{"compound": "ordered Ga0.4Al0.6Sb", "space_group": "Imm2", "method": "PET-OMAD-S (machine-learned potential)", "Debye temperature from elastic constants [K]": 261.1}